[r2SCAN shifted to the HSE06 gap+SOC] CsI6K2Rb3 (C2/m): onset of direct absorption at 1 per μm = 4.70 eV, calculated onset above band gap = 0.08 eV, onset of direct absorption at 10 per μm = 5.52 eV, direct absorption at 589 nm = 0.00 per μm, efficiency of an ideal solar cell 0.5 μm thick by direct absorption = 0.0 %
[r2SCAN+rVV10 shifted to the HSE06 gap] CsRbAgCl3 (P21/m): onset of direct absorption at 1 per μm = 4.29 eV, calculated onset above band gap = 0.03 eV, onset of direct absorption at 10 per μm = 6.30 eV, direct absorption at 589 nm = 0.00 per μm, efficiency of an ideal solar cell 0.5 μm thick by direct absorption = 0.0 %
[r2SCAN shifted to the HSE06 gap] NNb3O7Sr (Cm): onset of direct absorption at 1 per μm = 3.00 eV, calculated onset above band gap = 0.26 eV, onset of direct absorption at 10 per μm = 3.58 eV, direct absorption at 589 nm = 0.00 per μm, efficiency of an ideal solar cell 0.5 μm thick by direct absorption = 3.2 %
[r2SCAN+U shifted to the HSE06 gap] BH2KMnO9P2 (P21/c): onset of direct absorption at 1 per μm = 6.31 eV, calculated onset above band gap = 0.63 eV, onset of direct absorption at 10 per μm = 8.38 eV, direct absorption at 589 nm = 0.00 per μm, efficiency of an ideal solar cell 0.5 μm thick by direct absorption = 0.0 %
[r2SCAN shifted to the HSE06 gap] hexagonal α-Al2S3: onset of direct absorption at 1 per μm = 4.56 eV, calculated onset above band gap = 0.46 eV, onset of direct absorption at 10 per μm = 5.19 eV, direct absorption at 589 nm = 0.00 per μm, efficiency of an ideal solar cell 0.5 μm thick by direct absorption = 0.0 %
[r2SCAN+U shifted to the HSE06 gap] CeNa2O4Y (P2/m): onset of direct absorption at 1 per μm = 3.04 eV, calculated onset above band gap = 0.11 eV, onset of direct absorption at 10 per μm = 6.51 eV, direct absorption at 589 nm = 0.00 per μm, efficiency of an ideal solar cell 0.5 μm thick by direct absorption = 4.1 %
[r2SCAN shifted to the HSE06 gap] CuNd2O4 (Cmce) (remark: 4f levels left out): onset of direct absorption at 1 per μm = 3.53 eV, calculated onset above band gap = 0.21 eV, onset of direct absorption at 10 per μm = 3.64 eV, direct absorption at 589 nm = 0.00 per μm, efficiency of an ideal solar cell 0.5 μm thick by direct absorption = 1.0 %
[r2SCAN+rVV10 shifted to the HSE06 gap] C10H18BrNO4S (P21): onset of direct absorption at 1 per μm = 5.05 eV, calculated onset above band gap = 0.09 eV, onset of direct absorption at 10 per μm = 6.84 eV, direct absorption at 589 nm = 0.00 per μm, efficiency of an ideal solar cell 0.5 μm thick by direct absorption = 0.0 %
[r2SCAN+rVV10 shifted to the HSE06 gap] Ag2Cl6KY (R3): onset of direct absorption at 1 per μm = 4.89 eV, calculated onset above band gap = 0.85 eV, onset of direct absorption at 10 per μm = 5.09 eV, direct absorption at 589 nm = 0.00 per μm, efficiency of an ideal solar cell 0.5 μm thick by direct absorption = 0.0 %
[r2SCAN+rVV10 shifted to the HSE06 gap] BeBr4CsTl (P21/m): onset of direct absorption at 1 per μm = 4.53 eV, calculated onset above band gap = 0.06 eV, onset of direct absorption at 10 per μm = 5.23 eV, direct absorption at 589 nm = 0.00 per μm, efficiency of an ideal solar cell 0.5 μm thick by direct absorption = 0.0 %
[r2SCAN+rVV10 shifted to the HSE06 gap] C14H14N4O6 (P-1): onset of direct absorption at 1 per μm = 3.77 eV, calculated onset above band gap = 0.33 eV, onset of direct absorption at 10 per μm = 4.73 eV, direct absorption at 589 nm = 0.00 per μm, efficiency of an ideal solar cell 0.5 μm thick by direct absorption = 0.4 %
[r2SCAN+U shifted to the HSE06 gap] FLi2NiO4P (Pnma): onset of direct absorption at 1 per μm = 5.50 eV, calculated onset above band gap = 0.10 eV, onset of direct absorption at 10 per μm = 6.02 eV, direct absorption at 589 nm = 0.00 per μm, efficiency of an ideal solar cell 0.5 μm thick by direct absorption = 0.0 %
[r2SCAN+rVV10 shifted to the HSE06 gap] C18H30Cl2O2P2PtS2 (P-1): onset of direct absorption at 1 per μm = 3.90 eV, calculated onset above band gap = 0.08 eV, onset of direct absorption at 10 per μm = 3.91 eV, direct absorption at 589 nm = 0.00 per μm, efficiency of an ideal solar cell 0.5 μm thick by direct absorption = 0.1 %
[r2SCAN+rVV10 shifted to the HSE06 gap] HgSO4·3H2O (Cc): onset of direct absorption at 1 per μm = 5.07 eV, calculated onset above band gap = 0.61 eV, onset of direct absorption at 10 per μm = 5.73 eV, direct absorption at 589 nm = 0.00 per μm, efficiency of an ideal solar cell 0.5 μm thick by direct absorption = 0.0 %
[r2SCAN+rVV10 shifted to the HSE06 gap] C12H22ClNO4 (P21): onset of direct absorption at 1 per μm = 6.37 eV, calculated onset above band gap = 0.07 eV, onset of direct absorption at 10 per μm = 8.04 eV, direct absorption at 589 nm = 0.00 per μm, efficiency of an ideal solar cell 0.5 μm thick by direct absorption = 0.0 %
[r2SCAN+rVV10 shifted to the HSE06 gap] Cd2Cl9Rb3Sr (P-3m1): onset of direct absorption at 1 per μm = 5.14 eV, calculated onset above band gap = 0.48 eV, onset of direct absorption at 10 per μm = 5.70 eV, direct absorption at 589 nm = 0.00 per μm, efficiency of an ideal solar cell 0.5 μm thick by direct absorption = 0.0 %
[r2SCAN shifted to the HSE06 gap] AsCa2F13H4 (P4322): onset of direct absorption at 1 per μm = 8.31 eV, calculated onset above band gap = 0.31 eV, onset of direct absorption at 10 per μm = 8.92 eV, direct absorption at 589 nm = 0.00 per μm, efficiency of an ideal solar cell 0.5 μm thick by direct absorption = 0.0 %
[r2SCAN shifted to the HSE06 gap] HfO3Sr (P4/mbm): onset of direct absorption at 1 per μm = 5.64 eV, calculated onset above band gap = 0.33 eV, onset of direct absorption at 10 per μm = 6.19 eV, direct absorption at 589 nm = 0.00 per μm, efficiency of an ideal solar cell 0.5 μm thick by direct absorption = 0.0 %
[r2SCAN shifted to the HSE06 gap] CsF6TiTl (P312): onset of direct absorption at 1 per μm = 5.33 eV, calculated onset above band gap = 0.04 eV, onset of direct absorption at 10 per μm = 5.33 eV, direct absorption at 589 nm = 0.00 per μm, efficiency of an ideal solar cell 0.5 μm thick by direct absorption = 0.0 %
[r2SCAN shifted to the HSE06 gap] Cr2NaO8Pm (I-4m2) (remark: 4f levels left out): onset of direct absorption at 1 per μm = 3.74 eV, calculated onset above band gap = 0.16 eV, onset of direct absorption at 10 per μm = 4.19 eV, direct absorption at 589 nm = 0.00 per μm, efficiency of an ideal solar cell 0.5 μm thick by direct absorption = 0.4 %
[r2SCAN+rVV10 shifted to the HSE06 gap] Na2Sr3Cl8 (C2/m): onset of direct absorption at 1 per μm = 6.64 eV, calculated onset above band gap = 0.10 eV, onset of direct absorption at 10 per μm = 7.38 eV, direct absorption at 589 nm = 0.00 per μm, efficiency of an ideal solar cell 0.5 μm thick by direct absorption = 0.0 %
[r2SCAN+U shifted to the HSE06 gap] BCrO4Sn (Pnma): onset of direct absorption at 1 per μm = 3.75 eV, calculated onset above band gap = 0.44 eV, onset of direct absorption at 10 per μm = 4.20 eV, direct absorption at 589 nm = 0.00 per μm, efficiency of an ideal solar cell 0.5 μm thick by direct absorption = 0.8 %
[r2SCAN shifted to the HSE06 gap] F4Hf (P21/c): onset of direct absorption at 1 per μm = 9.01 eV, calculated onset above band gap = 0.29 eV, onset of direct absorption at 10 per μm = 9.44 eV, direct absorption at 589 nm = 0.00 per μm, efficiency of an ideal solar cell 0.5 μm thick by direct absorption = 0.0 %
[r2SCAN shifted to the HSE06 gap] AgNO3 (R3c): onset of direct absorption at 1 per μm = 3.78 eV, calculated onset above band gap = 0.20 eV, onset of direct absorption at 10 per μm = 4.16 eV, direct absorption at 589 nm = 0.00 per μm, efficiency of an ideal solar cell 0.5 μm thick by direct absorption = 0.3 %
[r2SCAN+U+rVV10 shifted to the HSE06 gap] CsYMnCl6 (P312): onset of direct absorption at 1 per μm = 5.61 eV, calculated onset above band gap = 0.18 eV, onset of direct absorption at 10 per μm = 6.65 eV, direct absorption at 589 nm = 0.00 per μm, efficiency of an ideal solar cell 0.5 μm thick by direct absorption = 0.0 %
[r2SCAN shifted to the HSE06 gap] BaCaTaN3 (Cmcm): onset of direct absorption at 1 per μm = 3.04 eV, calculated onset above band gap = 0.09 eV, onset of direct absorption at 10 per μm = 3.46 eV, direct absorption at 589 nm = 0.00 per μm, efficiency of an ideal solar cell 0.5 μm thick by direct absorption = 4.0 %
[r2SCAN shifted to the HSE06 gap] Gd3YO6 (Cmc21): onset of direct absorption at 1 per μm = 5.60 eV, calculated onset above band gap = 0.30 eV, onset of direct absorption at 10 per μm = 5.96 eV, direct absorption at 589 nm = 0.00 per μm, efficiency of an ideal solar cell 0.5 μm thick by direct absorption = 0.0 %
[r2SCAN shifted to the HSE06 gap] Ba3Ho2O9W (P-3m1) (remark: 4f levels left out): onset of direct absorption at 1 per μm = 4.13 eV, calculated onset above band gap = 0.26 eV, onset of direct absorption at 10 per μm = 4.59 eV, direct absorption at 589 nm = 0.00 per μm, efficiency of an ideal solar cell 0.5 μm thick by direct absorption = 0.0 %
[r2SCAN shifted to the HSE06 gap] CdF8Rb3Tl3 (R-3m): onset of direct absorption at 1 per μm = 5.14 eV, calculated onset above band gap = 0.18 eV, onset of direct absorption at 10 per μm = 5.22 eV, direct absorption at 589 nm = 0.00 per μm, efficiency of an ideal solar cell 0.5 μm thick by direct absorption = 0.0 %
[r2SCAN shifted to the HSE06 gap] F6KRb2Tb (P21/c) (remark: 4f levels left out): onset of direct absorption at 1 per μm = 8.66 eV, calculated onset above band gap = 0.07 eV, onset of direct absorption at 10 per μm = 9.53 eV, direct absorption at 589 nm = 0.00 per μm, efficiency of an ideal solar cell 0.5 μm thick by direct absorption = 0.0 %
[r2SCAN shifted to the HSE06 gap] As2EuLiO7 (P1): onset of direct absorption at 1 per μm = 3.88 eV, calculated onset above band gap = 0.06 eV, onset of direct absorption at 10 per μm = 8.30 eV, direct absorption at 589 nm = 0.00 per μm, efficiency of an ideal solar cell 0.5 μm thick by direct absorption = 0.1 %
[r2SCAN shifted to the HSE06 gap] Na2Bi(CO3)(PO4) (P21/m): onset of direct absorption at 1 per μm = 5.22 eV, calculated onset above band gap = 0.17 eV, onset of direct absorption at 10 per μm = 5.44 eV, direct absorption at 589 nm = 0.00 per μm, efficiency of an ideal solar cell 0.5 μm thick by direct absorption = 0.0 %